Computed values

crystal & space group & case & functional & remark & result \\
\hline
In$_2$Sc$_6$ON & Fm-3m, cubic & - & r2SCAN & - & reflectance (λ = 450 nm) 50 %; reflectance (λ = 550 nm) 47 %; reflectance (λ = 633 nm) 49 %; reflectance (λ = 650 nm) 54 % \\
Co$_4$CeB$_4$ & P4$_2$/nmc, tetragonal & - & r2SCAN & - & modulus of rigidity 106 GPa; Young's modulus (Y) 276 GPa \\
Sn$_2$ZnPbCl$_8$ & P-1, triclinic & - & r²SCAN+SOC & - & valence-band spin splitting 0.00 meV; valence-band spin-splitting strength α$_v$ 0.00 eV Å; SOC-induced conduction-band spin splitting 0.00 meV; spin-splitting strength α in the conduction band 0.00 eV Å \\
FeMg$_3$Si$_2$O$_8$ & Pmc2$_1$, orthorhombic & - & r²SCAN+U & without LO-TO splitting & maximum zone-center phonon frequency (no LO-TO splitting) 985 1/cm \\
GaGe6Te8 & R-3 & - & r²SCAN+rVV10 & - & sliding energy barrier 10.40 meV/Å²; sliding energy barrier (higher value if there are two interlayer gaps) 10.40 meV/Å² \\
ferroelectric orthorhombic HfO$_2$ & - & nearest-neighbor $\mathrm{Mg_{Hf}}$–$\mathrm{Ta_{Hf}}$ pair & PBE0 & - & complex binding energy (positive means attraction) for $\mathrm{Mg_{Hf}}^{2-}$ + $\mathrm{Ta_{Hf}}^{1+}$ -> ($\mathrm{Mg_{Hf}}$-$\mathrm{Ta_{Hf}}$)$^{1-}$ 0.50 eV; complex binding energy (positive means attraction) for $\mathrm{Mg_{Hf}}^{2-}$ + $\mathrm{Ta_{Hf}}^{0}$ -> ($\mathrm{Mg_{Hf}}$-$\mathrm{Ta_{Hf}}$)$^{2-}$ 0.16 eV \\
Sn$_4$Au$_3$Ba$_2$Sb & P-4m2, tetragonal & - & r2SCAN & - & Im ε$_{inter}$ at ħω = 0.5 eV 68; Im ε$_{inter}$ at ħω = 0.75 eV 32; Im ε$_{inter}$ at ħω = 1 eV 30; Im ε$_{inter}$ at ħω = 1.25 eV 27; Im ε$_{inter}$ at ħω = 1.5 eV 26; Im ε$_{inter}$ at ħω = 2 eV 19 \\
CuBi$_3$S$_5$ & C2/m, monoclinic & - & r2SCAN & - & hole effective mass along b 0.56 mₑ; hole effective mass at 2° from the a axis 0.79 mₑ; effective hole mass along a direction tilted 2° from the normal to the a–b plane 12 mₑ \\